## Ba2PbBi3Sb2 (Cmmm, #65)
optB86b-vdW results
cell volume V: 517.1 Å³
number of formula units Z: 2
volume per atom: 32.32 Å³